Calculated properties

Q: What does r²SCAN+rVV10 give for amorphous Si81B19 oxynitride with 68% N (remark: a learned potential made the glass)?
A: The high-frequency dielectric constant is 3.44 and the relative permittivity ε_r (static) is 6.74.